When orthorhombic potassium thioantimonate is calculated with HSE, the ΔEf is -0.99 eV per atom. We ran LDA on InScSb₂Se₆ (#160) and found that its ΔEf is -0.66 eV per atom. We ran r²SCAN on the Ti-V-Ru compound TiV₅Ru₆ (#71) and found that its ΔEf is -0.39 eV per atom. When HfTa₄Si₃ (hafnium tantalum silicide) (#140) is calculated with PET-OMat-S (machine-learned potential), the ΔEf is -0.53 eV per atom. We ran optB88-vdW on Er₂Ba₃P₄S₁₆ (#60) and found that its ΔEf is -1.27 eV per atom. When GdYV₂O₈ (gadolinium yttrium vanadium oxide) (#119) is calculated with r²SCAN, the ΔEf is -3.27 eV per atom. We ran r2SCAN+rVV10 on InGaSe3 (P61) and found that its ΔEf is -0.69 eV per atom. When Mg₃₀NiMnO₃₂ (magnesium nickel manganese oxide) (#123) is calculated with r2SCAN+U, the ΔEf is -2.96 eV per atom. When CoCrI6 (C2/c) is calculated with r2SCAN+U+rVV10, the ΔEf is -0.32 eV per atom. When Co2NiPd6 (C2/m) is calculated with r²SCAN, the ΔEf is -0.01 eV per atom. When Sc₄HgAs₄Se (#160) is calculated with PET-OMAD-S+D3(BJ) (machine-learned potential), the ΔEf is -0.65 eV per atom. When NbMnLaSrO₆ (#4) is calculated with r²SCAN, the ΔEf is -3.11 eV per atom. When LaPdGa₃Ge (lanthanum palladium gallium germanide) (#107) is calculated with r²SCAN, the ΔEf is -0.63 eV per atom. When the Mn-Co-Sn compound MnCo₄Sn₆ (#8) is calculated with r²SCAN, the ΔEf is 0.08 eV per atom. We ran GGA-PBEsol on Sr4ZnTl (P4/mmm) and found that its ΔEf is -0.22 eV per atom. We ran r2SCAN+U on chromium(III) fluoride (#227) and found that its ΔEf is -3.02 eV per atom. As measured, CrF3 (R-3c) has a formation enthalpy of -265.2 kcal/mol (298 K). We ran r2SCAN+rVV10 on cattierite (cobalt disulfide) and found that its ΔEf is -0.50 eV per atom. As measured, it has a formation enthalpy of -140.2 kJ/mol (cattierite, 298 K). When Mg₃ZnPt₆Si₂ (magnesium zinc platinum silicide) (#160) is calculated with r²SCAN, the ΔEf is -0.77 eV per atom. We ran r²SCAN on ZrPtSi₃ (zirconium platinum silicide) (#10) and found that its ΔEf is -0.67 eV per atom. We ran r²SCAN on the V-W-Ir compound VWIr₆ (#187) and found that its ΔEf is -0.47 eV per atom. We ran r2SCAN+U on Ti₃FeCu₃TbO₁₂ (#148) and found that its ΔEf is -2.45 eV per atom. We ran r²SCAN on the Ti-Pd-Pt compound Ti₂Pd₆Pt (#12) and found that its ΔEf is -0.59 eV per atom. We ran r²SCAN on CuCdSnO₄ (copper cadmium tin oxide) (#74) and found that its ΔEf is -1.36 eV per atom. We ran r²SCAN on dizirconium carbide (#164) and found that its ΔEf is -0.70 eV per atom. We ran BLYP on the Cr-Fe-Ir compound CrFe₂Ir₉ (#164) (remark: doubtful: it includes the strain energy of another functional's geometry) and found that its ΔEf is -0.05 eV per atom. When InAsSb₂Se₂Te₄ (#6) is calculated with r2SCAN+D3(BJ), the ΔEf is -0.19 eV per atom. We ran r²SCAN on Hf₉N₈Te₈ (#25) and found that its ΔEf is -1.37 eV per atom. We ran r²SCAN on the Sr-Mg-Cu compound SrMg₂Cu₉ (#194) and found that its ΔEf is -0.08 eV per atom. When the Zr-Rh-Ga compound Zr₃RhGa₅ (#189) is calculated with r²SCAN, the ΔEf is -0.74 eV per atom. When SmNdGeI₂ (#156) is calculated with r2SCAN+rVV10, the ΔEf is -1.45 eV per atom. We ran HSE on Mo₂Si₃C₅ (#44) (remark: doubtful: it includes the strain energy of another functional's geometry) and found that its ΔEf is 0.36 eV per atom. When KBiSn₂Br₈ (potassium bismuth tin bromide) (#10) is calculated with r2SCAN+rVV10, the ΔEf is -0.98 eV per atom.